DFT results

CaCoFeGe2 (I-4m2)
functional: r2SCAN
net spin moment: 0.00 μ_B/atom

BaNd$_2$S$_4$ (Pnma)
functional: r²SCAN+rVV10
remark: 4f moments left out
net spin moment: 0.00 μ_B/atom

Ca$_2$FeIr$_3$Si$_4$ (P$\bar{4}$m2)
functional: r2SCAN
net spin moment: 0.00 μ_B/atom

Fe$_2$PoCl$_8$ (C2/m)
functional: r²SCAN+U+rVV10
net spin moment: 0.00 μ_B/atom

RbLiPa$_2$S$_5$ (I4/mcm)
functional: r2SCAN
net spin moment: 0.22 μ_B/atom

LiPuBr$_5$ (C2/c)
functional: r²SCAN+U
net spin moment: 0.57 μ_B/atom

KTlCo$_2$Cl$_6$ (C2/c)
functional: r²SCAN+U+rVV10
net spin moment: 0.00 μ_B/atom

HfVS$_3$Te (P3m1)
functional: LDA
net spin moment: 0.18 μ_B/atom

NiW$_2$O$_7$ (Pnma)
functional: r²SCAN+U+rVV10
remark: the magnetic order is undecided
net spin moment: 0.20 μ_B/atom

VMn$_2$Ge (P4/mmm)
functional: PBEsol
net spin moment: 0.24 μ_B/atom

Mg$_4$Pd$_5$Sb$_4$ (P$\bar{4}$3m)
functional: r²SCAN+rVV10
net spin moment: 0.00 μ_B/atom

Fe$_2$InB$_2$ (Cmmm)
functional: rVV10
net spin moment: 0.00 μ_B/atom